Ba$_{2}$Y$_{2}$Ag$_{2}$S$_{4}$TeSe in Amm2; DFT (PBEsol) (remark: doubtful: the cell and its end members may not have kept one structure); energy of mixing from BaYAgS2Se and BaYAgS2Te in the Cmcm structure: 6.779 meV/atom